GGA-PBEsol run on Ca₂La₃YO₈ (space group Amm2) finished: crystal density = 5.476 g/cm3, mean nearest-neighbor separation = 2.112 Å, lattice constant a = 5.971 Å, b = 5.968 Å, unit cell dimension c = 12.15 Å, Ca-site bond length averaged over the 6 nearest neighbours = 2.194 Å
mBJ run on cesium hexafluoroiodate(V) (space group R3̄), -2% biaxial strain in the (10-10) plane finished: calculated electronic band gap = 4.75 eV
r²SCAN run on Sr₄PdTi₃O₁₂ (space group P1̄) finished: ε_inf = 6.61, lattice contribution to the permittivity ε_latt = 231, index of refraction (n) = 2.57, birefringence = 0.035, normal-incidence reflectance below the band gap = 0.194, electronic polarisability = 37.1 Å³ per formula unit
r²SCAN run on Sc₂AgSi₃ (space group Fmmm) finished: optical absorption per unit volume of a small spherical particle in water between 400 and 700 nm = 14 μm²/μm³, optical absorption per unit volume of a small spherical particle in water between 700 and 1350 nm = 5.1 μm²/μm³
r²SCAN run on KIrAsO₆ (space group P312) finished: V/N = 14.6 Å³ per atom
HSE run on C₁₂H₈MnN₂Se₃Sn (space group P1̄) finished: calculated electronic band gap = 2.33 eV
HSE06+SOC run on Ba₂Sr₂P₂O (space group I4/mmm), valence-band holes finished: peak τ-scaled power factor σS²/τ at 300 K = 5.9 ×10¹⁰ W/(m K² s), peak τ-scaled power factor σS²/τ at 600 K = 20 ×10¹⁰ W/(m K² s), peak τ-scaled power factor σS²/τ at 900 K = 39 ×10¹⁰ W/(m K² s)
r²SCAN run on γ-BiBO (space group P2₁/c), at 600 K finished: frequency below which phonons contribute 50% of κL in 100 nm grains = 211 cm⁻¹, frequency below which phonons contribute 90% of κL in 100 nm grains = 718 cm⁻¹
r²SCAN run on Li2Zr(PO4)2 (space group P-3) finished: calculated lowest direct bandgap = 4.50 eV
r2SCAN+rVV10 run on CsLiCe2S4 (space group Cmcm) finished: electron DOS mass mde = 1.1 m_e, effective density of states for electrons at T = 300 K = 3e+19 cm⁻³, E(next same-spin CB) − E(lowest CB) = 0.00 eV, DOS effective mass m*_DOS (holes) = 29 m_e, effective density of states for holes at T = 300 K = 3.9e+21 cm⁻³, ΔE to next VB (same spin) = 0.00 eV
r²SCAN run on Zr₂InSb₃ (space group P4̄m2), 121Sb Mössbauer effect finished: average Mössbauer isomer shift (IS) referenced to InSb = 0.55 mm/s
HSE06+SOC run on ordered ZnSe₀.₇₅S₀.₂₅ (space group R3m), electron carriers finished: Seebeck coefficient α for a doping density of 1e+18/cm³ at 600 K = -346 μV K⁻¹, Seebeck coefficient α for a doping density of 1e+19/cm³ at 600 K = -164 μV K⁻¹, Seebeck coefficient α for a doping density of 1e+20/cm³ at 600 K = -49 μV K⁻¹
r²SCAN run on SrAu₆In₂Al₂ (space group C2/m) finished: bare conduction-electron plasma energy Ep = 5.39 eV, minimum unscreened plasma energy over polarizations = 4.41 eV, lowest plasmon energy = 11.19 eV, plasmonic FOM (−Re ε/Im ε) at 633 nm = 0.77, solar absorptivity of the opaque material = 27 %, T_lum (film thickness 10 nm) = 23 %
HSE run on ordered ZnTe₀.₁₂₅Se₀.₈₇₅ (space group F4̄3m), Te on the Zn site, site 16e at 0.62 0.62 0.62 (remark: further charges may be stable) finished: ZPL energy for electron capture by the +1 charge state = 1.47 eV, Franck–Condon shift for electron capture at charge +1 = 0.42 eV, average phonon energy for electron capture in charge state +1 = 20 meV, classical CC-diagram barrier to nonradiative electron trapping by a defect of charge +1 = 0.65 eV, vertical emission energy for radiative electron capture by the +1 state = 1.05 eV, FWHM at 300 K of the luminescence from electron capture by a centre of charge +1 = 0.36 eV
r²SCAN run on Ni₂W(CN)₈ (space group I4/mcm) finished: bulk modulus = 34.4 GPa
r²SCAN run on Ba₃WO₅Cl₂ (space group Cmcm) finished: V/N = 21.1 Å³ per atom